Computed values

Li2B2ZrO6 [R-3m] | optB88-vdW | unit cell volume (hexagonal axes): 369.9 Å³ | number of formula units Z: 3 | volume per atom: 11.21 Å³
Rb2TeCl4Br2 [I4/mmm] | DFT (r2SCAN) | unit cell volume (Z = 2): 577.5 Å³
RuNiGe$_{2}$ [P2$_{1}$, No. 4] | DFT (r2SCAN) | unit cell volume: 107.3 Å³ | number of formula units Z: 2
VAu$_{2}$ [Cmcm, No. 63] | rVV10 | unit cell volume (Z = 4): 206.6 Å³ | volume per atom: 17.22 Å³
HfIrBeGa [F-43m, No. 216] | hybrid DFT (HSE06) | unit cell volume (Z = 4): 233.9 Å³
PtNi [R-3m, No. 166] | SevenNet-0 (machine-learned potential) | unit cell volume (hexagonal axes): 81.00 Å³ | number of atoms in the cell: 6
Ti6IrPd [I4/mmm] | hybrid DFT (HSE06) | unit cell volume (16 atoms): 254.8 Å³
CaPt2B [P6222] | r2SCAN+rVV10 | unit cell volume: 193.0 Å³ | number of formula units Z: 3
BiInTe [P3m1] | r2SCAN+rVV10 | unit cell volume: 217.1 Å³ | number of formula units Z: 2
AuCuSn$_{2}$ [Pnnm, No. 58] | PET-OMat-S (machine-learned potential) | unit cell volume: 174.1 Å³ | number of atoms in the cell: 8
CaCu2Si [P63/mmc] | DFT-PBEsol | unit cell volume (Z = 2): 139.1 Å³ | volume per atom: 17.39 Å³
Ta$_{2}$Sn [P6$_{3}$/mmc, No. 194] | DFT (r2SCAN) | unit cell volume: 113.6 Å³ | number of formula units Z: 2
Nd$_{2}$Au$_{2}$GaBi [P-6m2, No. 187] | PET-OMat-S (machine-learned potential) | unit cell volume (Z = 1): 150.7 Å³
CuHg$_{2}$GaTe$_{4}$ [I-42m, No. 121] | DFT-PBEsol | unit cell volume: 486.7 Å³ | number of formula units Z: 2 | volume per atom: 30.42 Å³
CdCl$_{2}$ [R-3m, No. 166] | PBEsol+D3 | unit cell volume (hexagonal axes): 213.0 Å³ | number of formula units Z: 3
LiNiAl$_{2}$ [Fm-3m, No. 225] | DFT-PBE | unit cell volume (16 atoms): 204.1 Å³
Rb$_{3}$KAs$_{2}$O$_{5}$ [Cm, No. 8] | DFT (r2SCAN) | unit cell volume (22 atoms): 460.9 Å³
cotunnite-type SrCl$_{2}$ | r2SCAN+rVV10 | unit cell volume (12 atoms): 303.6 Å³
zero-dimensional perovskite Cs$_{4}$PbBr$_{6}$ | PW91 | unit cell volume (hexagonal axes): 2993 Å³ | number of atoms in the cell: 66
HoOH [F-43m, No. 216] | DFT (r2SCAN) | unit cell volume: 145.1 Å³ | number of formula units Z: 4
KOs$_{2}$S$_{6}$ [Fd-3m, No. 227] | DFT-PBE | unit cell volume: 1733 Å³ | number of formula units Z: 8 | volume per atom: 24.07 Å³
MgBi [P63/mmc] | PET-MAD-S 1.6 (machine-learned potential) | unit cell volume: 110.6 Å³ | number of atoms in the cell: 4
Ca$_{3}$BiSb [Pmmn, No. 59] | r2SCAN+rVV10 | unit cell volume: 333.7 Å³ | number of formula units Z: 2
La2S3 [Pnma] | r2SCAN+rVV10 | unit cell volume: 498.8 Å³ | number of formula units Z: 4
GdMn$_{2}$Si$_{2}$ [I4/mmm, No. 139] | DFT-PBEsol | unit cell volume: 152.6 Å³ | number of atoms in the cell: 10
Pd3Pb2S2 [C2/c] | DFT (r2SCAN) | unit cell volume: 583.5 Å³ | number of formula units Z: 4
SrRh$_{2}$Al$_{3}$ [P6/mmm, No. 191] | DFT (r2SCAN) | unit cell volume: 109.7 Å³ | number of formula units Z: 1 | volume per atom: 18.29 Å³
CsTa3O8 [R-3m] | hybrid DFT (HSE06) | unit cell volume (hexagonal axes, 216 atoms): 3350 Å³
CdZn$_{3}$Se$_{2}$Te$_{2}$ [Pmm2, No. 25] | Stillinger-Weber (force field) | unit cell volume: 213.6 Å³ | number of atoms in the cell: 8
CuInBr$_{4}$ [C2/m, No. 12] | r2SCAN+D3(BJ) | unit cell volume: 320.7 Å³ | number of atoms in the cell: 12
BaSrO$_{2}$ [P-6m2, No. 187] | rigid-ion Morse (force field) | unit cell volume (4 atoms): 75.70 Å³ | volume per atom: 18.92 Å³
LiInS$_{2}$ [Cmmm, No. 65] | DFT-PBEsol | unit cell volume (Z = 4): 378.1 Å³